DFT results

According to r²SCAN, Li2ZnSiO4 in Pmn21 has a net moment of 0.00 μB/formula unit. According to PBEsol, Rh2WO6 in P4_2/mnm, no. 136 has a magnetic moment of 0.00 μB/formula unit. According to HSE06+D3, WAl4 in Cm, no. 8 has a total magnetic moment of 0.13 μB/formula unit. At the r2SCAN+rVV10 level, NdOs2Ir2B4 in P-4, no. 81 (remark: 4f moments left out) shows a magnetic moment of 0.00 μB/formula unit. According to r²SCAN, CuSe2O5 in Pbcn, no. 60 has a net magnetic moment of 0.00 μB/formula unit. According to BEEF-vdW, NiV2MoO6 in R3 (remark: not the ground state) has a magnetic moment per formula unit of 1.04 μB. According to r²SCAN, BeMn3O4 in P-43m, no. 215 has a magnetic moment per formula unit of 0.00 μB. At the LDA level, Ni3Fe in R-3m, no. 166 shows a total spin moment of 4.24 μB per formula unit. According to r2SCAN+rVV10, Cs4BiSbCl12 in P4/mmm has a magnetic moment of 0.00 μB per formula unit. According to r²SCAN, Gd3B2N4 in Immm (remark: the magnetic order is undecided) has a total spin moment per formula unit of 0.00 μB. According to r²SCAN, Th3Ir4Si4 in Immm, no. 71 has a total magnetic moment of 0.00 μB/formula unit. According to HSEsol, PtSi2P2 in P2_1/c, no. 14 has a net moment of 0.00 μB/formula unit. At the r2SCAN+rVV10 level, Fe2PdS4 in Cm, no. 8 shows a net magnetic moment of 0.67 μB per formula unit. According to HISS, MnCo6 in C2/m (remark: another spin order may be lower) has a total magnetic moment of 14.35 μB/formula unit. According to r²SCAN, Nb6AuIn in Pm-3, no. 200 has a magnetic moment of 0.00 μB/formula unit. According to r²SCAN, NiFeO2(OH)2 in Fdd2 has a total spin moment per formula unit of 2.0 μB. According to HSE06, K2OsNbO6 in Fm-3m, no. 225 has a net magnetic moment of 0.00 μB per formula unit. At the r2SCAN+D4 level, TeO2 in Pca21 shows a magnetic moment of 0.00 μB per formula unit. At the r2SCAN+rVV10 level, SrMnTeO6 in P312 shows a total spin moment of 0.00 μB/formula unit. At the r2SCAN+rVV10 level, WO2 in P6_3/mmc, no. 194 shows a net moment per formula unit of 0.00 μB. According to r2SCAN+rVV10, cubic GaN has a net moment of 0.00 μB per formula unit. According to r2SCAN+rVV10, Ba3BiN in R-3m has a magnetic moment of 0.00 μB per formula unit. According to r2SCAN+rVV10, Sc2GeN in P6_3/mmc, no. 194 has a net magnetic moment per formula unit of 0.00 μB. According to OFR2, triclinic CuWO4 in P-1 (remark: not the ground state) has a net magnetic moment per formula unit of 1.00 μB.